Simulation summary

Sr2AlFeO6 (Fm-3m, No. 225) by HSE06 (remark: not the ground state) -> formation energy per atom -2.3 eV per atom
zircon-type YAsO4 (I41/amd, No. 141) by GGA-PBEsol -> formation energy per atom -2.5 eV per atom
Ba4Ru3PoO12 (C2/m, No. 12) by r²SCAN -> total magnetic moment per atom 0.0 μ_B/atom
CdInPuCl6 (P-31c, No. 163) by r²SCAN+rVV10 -> energy above the hull (EAH) 67 meV per atom, cohesion energy 3.48 eV per atom, mass density 4.11 g/cm^3, formation enthalpy with spin-orbit coupling -1.741 eV per atom
PtAuZn6 (R-3m) by r²SCAN -> platinum 5d density of states at the Fermi energy per eV per platinum atom 0.18, gold 5d density of states at the Fermi energy per eV per gold atom 0.043, zinc 3d density of states at the Fermi energy per eV per zinc atom 0.005
AuPd2InSn4 (P-3m1, No. 164) by r²SCAN -> cell volume per atom 23 Å³ per atom
MgV2Ga4 (I4/mmm, No. 139) by r²SCAN -> vanadium 3d density of states at the Fermi energy per eV per vanadium atom 0.37, gallium 4s density of states at the Fermi energy per eV per gallium atom 0.012, gallium 4p density of states at the Fermi energy per eV per gallium atom 0.095
Sr5CaAl2O8F2 (Fmm2), Li on Ca's site by r²SCAN with HSE06 band edges (remark: further charges may be stable) -> unpaired electron count at charge 0 1, unpaired electron count at charge -1 0.00
ZnCd2Ge3As6 (C2, No. 5) by HSE06 -> mean density of states in a window of roughly ±0.4 eV centred on EF 0.071 states/eV per atom, mixing enthalpy with respect to P-4m2 ZnGeAs2 and P-4m2 CdGeAs2 6.829 meV per atom
KCuSc2S4 (Cmcm, No. 63) by r²SCAN -> energy spacing of the two uppermost valence bands 0.10 eV
CaNiPdSi2 (I-4m2, No. 119) by PET-OMat-S (machine-learned potential) -> second-order elastic constant C44 50.60 GPa, Poisson's ratio (Voigt–Reuss–Hill average) 0.315, polycrystalline longitudinal elastic wave velocity vl 5.565 km s⁻¹, transverse sound velocity vt of the polycrystalline aggregate 2.895 km s⁻¹, θD from elastic constants 378.3 K
C12H12N2O16Yb2 (P-1, No. 2) by r²SCAN+rVV10 -> 24 component of the elastic stiffness tensor in Voigt notation 6.9 GPa, 25 component of the elastic stiffness tensor in Voigt notation -14.9 GPa, 26 component of the elastic stiffness tensor in Voigt notation -14.4 GPa, 34 component of the elastic stiffness tensor in Voigt notation 3.0 GPa, 35 component of the elastic stiffness tensor in Voigt notation -20.7 GPa, 36 component of the elastic stiffness tensor in Voigt notation 9.3 GPa
K2Mg3SiP4 (C222, No. 21) by optB88-vdW (remark: doubtful: it includes the strain energy of another functional's geometry) -> formation energy per atom -0.7 eV per atom
CoAs2O6 (P-31m, No. 162) by GGA-PBEsol (remark: not the ground state) -> frequency of the lowest Γ-point optical mode (negative values denote imaginary frequencies) 170.1 cm⁻¹
La2NiPdGe4 (Amm2, No. 38) by r²SCAN -> ρλ figure of merit along the worst transport axis 32.7 ×10⁻¹⁶ Ω m²
Ag3MoO3F3 (R3, No. 146), holes in the valence band by HSE06 + spin-orbit coupling -> Seebeck coefficient at 600 K and a carrier concentration of 1e+18 cm⁻³ 773 μV K⁻¹, Seebeck coefficient at 600 K and a carrier concentration of 1e+19 cm⁻³ 575 μV K⁻¹, Seebeck coefficient at 600 K and a carrier concentration of 1e+20 cm⁻³ 377 μV K⁻¹, Seebeck coefficient at 600 K and a carrier concentration of 1e+21 cm⁻³ 182 μV K⁻¹